Computed values

DFT (r2SCAN) run on BiPO4 (P21/m) finished: rms displacement at 298 K (O, a) = 0.110 Å, rms displacement at 298 K (O, b) = 0.113 Å, rms displacement at 298 K (O, c) = 0.102 Å
r²SCAN+U run on potassium silver plutonium chloride (KAgPuCl6) (P-31c) finished: energy above hull = 9 meV/atom, density = 3.53 g/cm³
optPBE-vdW run on MnB2 (P6/mmm), Ga substituting for Mn, 1 in 8 (remark: not the ground state) finished: density of states within about 0.4 eV of the Fermi level = 0.416 states/eV per atom, spin polarisation near the Fermi level = -2.10 %, net spin moment of the cell = 12.4 μB, largest spin moment on one atom = 2.297 μB
hybrid DFT (HSE06) run on potassium cerium magnesium selenide (K2CeMgSe4) (P2/m) finished: computed band gap = 1.87 eV
DFT (r2SCAN) run on (110)-oriented intermetallic Mg2Au3Bi surface (P4/mmm), 4.7 Å film (remark: doubtful) finished: density of states within about 0.2 eV of the Fermi level = 0.453 states/eV per atom
DFT (r2SCAN) run on intermetallic Ti3RhMn2 (P4/mmm) (remark: doubtful) finished: density of states within about 0.4 eV of the Fermi level = 0.557 states/eV per atom, spin polarisation near the Fermi level = -58.33 %, highest zone-centre vibration of the computed cell = 328.6 cm⁻¹, largest spin moment on one atom = 1.078 μB
hybrid DFT (HSE06) run on SnZn3TeSe3 (Pm) finished: lowest optical phonon at the zone centre (negative if imaginary) = 45.29 cm⁻¹
DFT (PBEsol) run on InGaB2N4 (I-42m) finished: static dielectric constant = 13.6